DFT results

GdYAs2 (R-3m) / r²SCAN / net magnetic moment 6.99 μB/formula unit
AuInHfF6 (P-1) / r²SCAN / net magnetic moment 0.00 μB/formula unit
double perovskite Ba2YSbO6 / r²SCAN / net magnetic moment 0.00 μB/formula unit
CrAsTe (P213) / TASK / net magnetic moment 3.00 μB/formula unit
K4La3PuO8 (R-3m) / r²SCAN / net magnetic moment 5.00 μB/formula unit
Ba6Ni25S27 (Pm-3m) / r²SCAN (remark: the magnetic order is undecided) / net magnetic moment 0.84 μB/formula unit
Pr2CuO4 (I4/mmm) / PBEsol (remark: other calculations of this phase find no net moment) / net magnetic moment 3.49 μB/formula unit
Pd2AgHg (Amm2) / r²SCAN / net magnetic moment 0.00 μB/formula unit
WMoFe2 (R3m) / PBEsol (remark: the magnetic order is undecided) / net magnetic moment 0.00 μB/formula unit
Sr3NbAs3O (Pnma) / r²SCAN+rVV10 / net magnetic moment 0.00 μB/formula unit
V2Mn5Co2Ga3 (I4mm) / r²SCAN / net magnetic moment 3.62 μB/formula unit
Sc2WAl3 (R-3m) / r²SCAN (remark: the magnetic order is undecided) / net magnetic moment 0.00 μB/formula unit
thiogallate-type CdAl2Se4 / HSE06 / net magnetic moment 0.00 μB/formula unit
RbAuS3 (C2/m) / r²SCAN+rVV10 / net magnetic moment 0.00 μB/formula unit
SrMoF6 (C2/m) / HSE03 (remark: other calculations of this phase find no net moment) / net magnetic moment 2.0 μB/formula unit
TlIrO4 (P2/m) / vdW-DF3-opt2 / net magnetic moment 0.00 μB/formula unit